DFT results

HSE06 run on Ba2LaCu3O7 in Pmmm finished: highest Cu on-site moment magnitude within atom-centered spheres = 0.67 μB
HSE06 run on Sr2FeRhO6 in Fm-3m finished: highest Fe on-site moment magnitude within atom-centered spheres = 3.96 μB, highest Rh on-site moment magnitude within atom-centered spheres = 1.10 μB, highest O on-site moment magnitude within atom-centered spheres = 0.23 μB
HSE06 run on Rb2KZnF6 in #87 finished: highest Zn on-site moment magnitude within atom-centered spheres = 0.32 μB, highest F on-site moment magnitude within atom-centered spheres = 0.17 μB
HSE06 run on Na2BaFeV2O8 in C2/m finished: highest Fe on-site moment magnitude within atom-centered spheres = 3.46 μB
HSE06 run on PuVCl6 in C2/m finished: highest Pu on-site moment magnitude within atom-centered spheres = 4.67 μB, highest V on-site moment magnitude within atom-centered spheres = 1.79 μB
HSE06 run on elpasolite Cs2NaUCl6 finished: highest U on-site moment magnitude within atom-centered spheres = 2.71 μB
HSE06 run on BaZnCoF6 in #15 finished: highest Co on-site moment magnitude within atom-centered spheres = 2.65 μB
HSE06 run on Al3Sn(BO3)4 in #155 finished: highest Sn on-site moment magnitude within atom-centered spheres = 0.23 μB
HSE06 run on CrNb2O6 in #15 finished: highest Cr on-site moment magnitude within atom-centered spheres = 2.98 μB
HSE06 run on Ca2MnPaO6 in #14 finished: highest Mn on-site moment magnitude within atom-centered spheres = 3.33 μB
HSE06 run on RbTlNiBr6 in #149 finished: highest Ni on-site moment magnitude within atom-centered spheres = 1.66 μB
HSE06 run on PbMnBr6 in #162 finished: highest Mn on-site moment magnitude within atom-centered spheres = 3.59 μB